Q: What does PET-OMat-S (machine-learned potential) give for a neutral Cu-on-Sc antisite (9-fold site) in Sc2Cu2Si3 (P21/m) (28-atom cell, from the pure elements)?
A: The defect formation energy is 3.20 eV.

Task: estimate the r²SCAN+rVV10 result for ZrP₂S₆ (No. 146).
Answer: exfoliation energy 14.6 meV/Å², exfoliation energy 53 meV/atom, layer ionisation energy 6.81 eV and layer electron affinity 4.50 eV

Task: estimate the r2SCAN meta-GGA result for the N–F complex (N_O–F_O) in HfSiO₄ (No. 141) (remark: the host may rearrange around F_O–N_O(-2); the host may rearrange around F_O(-1)).
Answer: binding energy (positive if they attract) (F_O(-1) + N_O(-1) → F_O–N_O(-2)) -0.18 eV

Task: estimate the r²SCAN+rVV10 result for Cu₂MnAlTe₄ (No. 121).
Answer: magnetisation 0.21 T and spin polarisation at Fermi level 96 %